Ti$_{2}$C [R$\bar{3}$m] / PBE / unit cell volume (hexagonal axes): 119.1 Å³ / number of atoms in the cell: 9
InB$_{3}$N$_{2}$Sb$_{2}$ [P$\bar{4}$m2] / r²SCAN+SOC / unit cell volume: 113.8 Å³ / number of atoms in the cell: 8
Ag$_{2}$HfSiO$_{5}$ [P2$_{1}$/c] / r2SCAN / unit cell volume: 970.6 Å³ / number of atoms in the cell: 72 / volume per atom: 13.48 Å³
Ir$_{2}$Co$_{3}$AgAl$_{6}$ [P$\bar{3}$m1] / PBE / unit cell volume (Z = 1): 158.0 Å³
CdAl$_{3}$Sb$_{5}$ [I4$_{1}$/a] / r²SCAN+rVV10 / unit cell volume (Z = 16): 4512 Å³
GdRuBe$_{2}$B$_{2}$ [Pbam] / r2SCAN / unit cell volume: 271.7 Å³ / number of formula units Z: 4
TiVInC [P6$_{3}$mc] / HSE06 / unit cell volume (Z = 2): 111.7 Å³
Pb4C3Ge [Amm2] / rev-vdW-DF2 / unit cell volume: 368.2 Å³ / number of atoms in the cell: 16
Nb$_{2}$VCu$_{2}$ [Fmmm] / HSE06 / unit cell volume: 292.2 Å³ / number of formula units Z: 4 / volume per atom: 14.61 Å³
InSeF [P6$_{3}$mc] / SevenNet-0 (machine-learned potential) / unit cell volume: 119.8 Å³ / number of atoms in the cell: 6
Y$_{4}$Hf$_{3}$Zr$_{3}$O$_{18}$ [Cm] / PBEsol / unit cell volume: 778.8 Å³ / number of formula units Z: 2 / volume per atom: 13.91 Å³
Ti$_{3}$Mo$_{5}$ [C2] / r2SCAN / unit cell volume: 251.6 Å³ / number of atoms in the cell: 16
BaSrZr$_{2}$O$_{6}$ [I$\bar{4}$2m] / PBEsol / unit cell volume: 282.5 Å³ / number of formula units Z: 2
BaNiP [Cmce] / r2SCAN / unit cell volume (Z = 8): 539.5 Å³ / volume per atom: 22.48 Å³
LaAgGa2Al [I-4m2] / r2SCAN / unit cell volume (10 atoms): 204.2 Å³
CaMgAu$_{4}$ [F$\bar{4}$3m] / PBEsol / unit cell volume: 472.0 Å³ / number of formula units Z: 4 / volume per atom: 19.67 Å³
C$_{14}$H$_{4}$S$_{12}$ [P$\bar{1}$] / r²SCAN+D3(BJ) / unit cell volume (30 atoms): 454.4 Å³
MgGa$_{2}$SiAs$_{4}$ [I$\bar{4}$2m] / r²SCAN+rVV10 / unit cell volume (Z = 2): 366.2 Å³
BaCa$_{2}$PSb [P4mm] / PET-MAD-S 1.6 (machine-learned potential) / unit cell volume: 189.7 Å³ / number of formula units Z: 1
Ir10BeZn9 [Cm] / r2SCAN / unit cell volume: 546.4 Å³ / number of formula units Z: 2 / volume per atom: 13.66 Å³
Rh3Ni [R-3m] / LDA / unit cell volume (hexagonal axes, 12 atoms): 151.1 Å³ / volume per atom: 12.60 Å³
TiHg$_{2}$ [P6/mmm] / r²SCAN+D4 / unit cell volume: 59.70 Å³ / number of atoms in the cell: 3
Mg2BeN2 [I4/mmm] / r2SCAN / unit cell volume: 105.7 Å³ / number of atoms in the cell: 10
BaNi$_{2}$As$_{2}$ [C2/m] / PBE / unit cell volume (Z = 2): 204.7 Å³